1. TiGeO$_{3}$ (space group R$\bar{3}$): r2SCAN+U+rVV10 shifted to the HSE06 gap refractive index at long wavelengths 2.32, electronic permittivity 5.37, refractive index at 589 nm 2.53, birefringence at long wavelengths 0.170, birefringence at 589 nm 0.236, onset of direct absorption at 1 per μm 2.32 eV
2. LaSeF (0001) grown on hexagonal MoS$_{2}$ (0001): r2SCAN+rVV10 work of separation 0.211 J/m², shortest distance across 2.80 Å, interface dipole -0.217 eV
3. Cs$_{2}$Ho$_{2}$PaS$_{6}$ (space group C2/m): r2SCAN+rVV10 electron density of states mass 1.5 m_e, effective density of conduction states at 300 K 4.5e+19 per cm³, distance to the next conduction band of its spin 0.09 eV, distance to the conduction bottom of the other spin 0.10 eV, hole density of states mass 11 m_e, effective density of valence states at 300 K 9.5e+20 per cm³
4. LiAgGa2S4 (space group I-42m): PBEsol elastic constant C33 82.11 GPa, elastic constant C44 26.05 GPa, Poisson's ratio (Hill average) 0.329, longitudinal speed of sound in a polycrystal 4.781 km/s, transverse speed of sound in a polycrystal 2.412 km/s, elastic Debye temperature 295.8 K